First-principles data

According to r2SCAN, an isolated Ge impurity in hexagonal tungsten monocarbide (remark: it replaces C; with a chemical potential of -0.35 eV for the replaced atom) has a heat of solution with respect to the pure elemental solute of 4.26 eV.
At the r2SCAN level, an isolated Sr impurity in hexagonal Mn₃Ge (remark: it replaces Mn; with a chemical potential of -0.05 eV for the replaced atom) shows a heat of solution with respect to the pure elemental solute of 2.92 eV.
At the r2SCAN level, a dilute P solute in TaW (Fd-3m) (remark: it replaces Ta; with a chemical potential of -0.03 eV for the replaced atom) shows a heat of solution with respect to the pure elemental solute of 0.37 eV.
At the r2SCAN level, an isolated Si impurity in Ti₆O (#163) (remark: it replaces Ti; with a chemical potential of -0.03 eV for the replaced atom) shows a heat of solution with respect to the pure elemental solute of -0.31 eV.
At the r2SCAN level, an isolated Cu impurity in Ru₂Y₅ (#15) (remark: it replaces Ru; with a chemical potential of -0.91 eV for the replaced atom) shows a heat of solution with respect to the pure elemental solute of -0.18 eV.
At the r2SCAN level, dilute Nb_Ti in anti-rutile dititanium nitride (remark: with a chemical potential of -0.37 eV for the replaced atom) shows a heat of solution with respect to the pure elemental solute of 0.32 eV.
At the r2SCAN level, an isolated Ca impurity in TiAlN₂ (#123) (remark: it replaces Al; with a chemical potential of -2.23 eV for the replaced atom) shows a heat of solution with respect to the pure elemental solute of -2.93 eV.
According to r2SCAN, a dilute Al solute in Mn23C6 (Fm-3m) (remark: it replaces Mn; with a chemical potential of -0.07 eV for the replaced atom) has a heat of solution with respect to the pure elemental solute of -0.74 eV.
According to r2SCAN, an isolated Co impurity in alpha-wolfram (remark: it replaces W) has a heat of solution with respect to the pure elemental solute of 1.05 eV, a solution energy E_sol at solute saturation of 1.05 eV, a solute relaxation volume of -3.4 Å³ per solute atom and an impurity magnetic moment of 2.0 Bohr magnetons.
At the r2SCAN level, dilute Ca_Ta in AlB2-type tantalum diboride (remark: with a chemical potential of -1.32 eV for the replaced atom) shows a heat of solution with respect to the pure elemental solute of -1.12 eV.
According to r2SCAN, an isolated Bi impurity in D022 titanium trialuminide (remark: it replaces Al; with a chemical potential of -0.31 eV for the replaced atom) has a heat of solution with respect to the pure elemental solute of 1.13 eV.
At the r2SCAN level, dilute Sr_Mo in Mo₂C (molybdenum hemicarbide) (#60) (remark: with a chemical potential of -0.08 eV for the replaced atom) shows a heat of solution with respect to the pure elemental solute of 3.77 eV.
At the r2SCAN level, an isolated Au impurity in NiTaB₂ (#62) (remark: it replaces Ni; with a chemical potential of -0.46 eV for the replaced atom) shows a heat of solution with respect to the pure elemental solute of 2.56 eV.
At the r2SCAN level, an isolated Si impurity in Ti₃B₄ (#71) (remark: it replaces B; with a chemical potential of -1.59 eV for the replaced atom) shows a heat of solution with respect to the pure elemental solute of -0.32 eV.
At the r2SCAN level, an isolated In impurity in Re₃As₇ (#229) (remark: it replaces As; with a chemical potential of 0.0 eV for the replaced atom) shows a heat of solution with respect to the pure elemental solute of -0.77 eV.
At the r2SCAN level, an isolated Al impurity in PdHfSb (#62) (remark: it replaces Sb; with a chemical potential of -0.64 eV for the replaced atom) shows a heat of solution with respect to the pure elemental solute of -1.29 eV.